Simulation summary

At the r2SCAN+rVV10 level, I-42d ZnSnAs2(101) on I-42d CdSnP2(101), fit 3 shows a W$_{sep}$ of 1.63 J m⁻², a distance between the closest film and substrate atoms of 2.37 Å and an interface dipole of 0.11 eV.